First-principles data

DFT (PBEsol) run on wurtzite-stannite CdGeLi2S4 finished: unit cell volume = 334.5 Å³, number of formula units Z = 2, volume per atom = 20.91 Å³
DFT (r2SCAN) run on Co-Al compound CoAl12 [Im-3] finished: cell volume (Z = 2) = 407.9 Å³
DFT (r2SCAN) run on CHf3N5Nb3 [P4mm] finished: conventional cell volume (Z = 1) = 137.0 Å³, volume per atom = 11.42 Å³
DFT (LDA) run on SrRuO3 [I4/mcm] finished: cell volume V = 231.4 Å³, number of formula units Z = 4
r2SCAN+rVV10 run on lithium magnesium copper germanide (Li7MgCu4Ge4) [P-43m] finished: unit cell volume = 209.8 Å³, number of atoms in the cell = 16, volume per atom = 13.11 Å³
r2SCAN+D3(BJ) run on Nb2VS6 [P-31m] finished: cell volume V (Z = 1) = 171.3 Å³
MACE-MPA-0 (machine-learned potential) run on TiRuO3 [R3c] finished: volume of the conventional unit cell (hexagonal axes) = 313.2 Å³, number of atoms in the cell = 30
hybrid DFT (HSE06) run on BaHHgSb [P4/nmm] finished: unit cell volume = 200.7 Å³, number of atoms in the cell = 8
DFT (r2SCAN) run on Ni5SbSi [P4/mmm] finished: volume of the unit cell (7 atoms) = 87.99 Å³, volume per atom = 12.57 Å³
SevenNet-l3i5 (machine-learned potential) run on zirconium zinc germanide (ZrZnGe2) [P4/nmm] finished: volume of the unit cell = 140.7 Å³, number of atoms in the cell = 8, volume per atom = 17.59 Å³
DFT (PBEsol) run on CuPt-ordered AsGa2Sb finished: unit cell volume (hexagonal axes) = 307.1 Å³, number of formula units Z = 3, volume per atom = 25.59 Å³
r2SCAN+U run on FeLiO6Si2 [P-4] finished: volume of the unit cell = 1796 Å³, number of formula units Z = 8
MS2 run on CuAl2-type dimanganese boride finished: unit cell volume = 109.8 Å³, number of atoms in the cell = 12
DFT (r2SCAN) run on Ba-Mg-Ga compound BaMgGa3 [Cmcm] finished: conventional cell volume (20 atoms) = 510.0 Å³, volume per atom = 25.50 Å³
PET-OMat-S (machine-learned potential) run on aluminum gallium nitride (AlGa3N4) [P-43m] finished: unit cell volume = 91.75 Å³, number of formula units Z = 1, volume per atom = 11.47 Å³
DFT (r2SCAN) run on As4Cs2O7 [C2] finished: unit cell volume = 570.7 Å³, number of formula units Z = 2
rVV10 run on lithium uranium bromide (Li2UBr6) [P-31c] (remark: not the ground state) finished: volume of the unit cell = 513.6 Å³, number of formula units Z = 2
GFN1-xTB (tight binding) run on tin silicide (Sn2Si5) [Imma] (remark: doubtful: it relaxed to a cell whose proportions differ from the given one's by over 8%) finished: unit-cell volume (28 atoms) = 685.2 Å³
DFT (r2SCAN) run on LaMnAgGe2 [I-4m2] finished: unit cell volume (Z = 2) = 204.2 Å³
DFT (PBEsol) run on LiGaGe [F-43m] finished: unit cell volume (12 atoms) = 209.3 Å³
DFT (PBEsol) run on C3GeSi3Sn [Cm] finished: unit cell volume = 223.7 Å³, number of atoms in the cell = 16
PET-MAD-S 1.6 (machine-learned potential) run on yttrium aluminum nitride (YAl5N6) [P2/m] finished: cell volume V = 112.1 Å³, number of atoms in the cell = 12
DFT (r2SCAN) run on zirconium zinc carbide (Zr3ZnC) [Cmcm] finished: conventional cell volume (20 atoms) = 355.0 Å³, volume per atom = 17.75 Å³
DFT (r2SCAN) run on scandium platinum silicide (ScPt2Si) [Cmcm] finished: conventional cell volume (16 atoms) = 254.6 Å³
DFT (PBE) run on tantalum niobium sulfide (TaNbS) [P4/nmm] finished: volume of the unit cell = 104.6 Å³, number of formula units Z = 2
DFT (LDA) run on lead monosulfide [R3m] finished: volume of the conventional unit cell (hexagonal axes) = 916.2 Å³, number of formula units Z = 15
r2SCAN+rVV10 run on INNb [P4/nmm] finished: volume of the conventional unit cell = 121.4 Å³, number of formula units Z = 2
r2SCAN+rVV10 run on cesium sodium gadolinium hydride (Cs2NaGdH6) [Fm-3m] finished: unit-cell volume = 780.8 Å³, number of atoms in the cell = 40
revTPSS run on Bi2Mo3O12 [P21/c] finished: cell volume V = 960.8 Å³, number of atoms in the cell = 68
r2SCAN+U run on calcium bismuth chromium oxide (Ca2BiCrO6) [Cmc21] finished: unit-cell volume = 581.2 Å³, number of formula units Z = 4, volume per atom = 14.53 Å³
r2SCAN+rVV10 run on rubidium lithium niobium sulfide (Rb2LiNbS4) [Fddd] finished: unit cell volume (Z = 8) = 1841 Å³, volume per atom = 28.76 Å³
DFT (r2SCAN) run on barium silver zinc silicide (Ba2AgZn4Si3) [P-4m2] finished: unit-cell volume = 210.0 Å³, number of formula units Z = 1